DFT results

SrN2 [I4/mmm, no. 139] / r²SCAN / formation energy relative to the convex hull 0.0 meV atom⁻¹ / cohesive energy 4.45 eV atom⁻¹ / density of states at the Fermi energy 0.04 per eV per atom / γ_band 0.27 mJ/(mol K²) / ρ_calc 4.15 g cm⁻³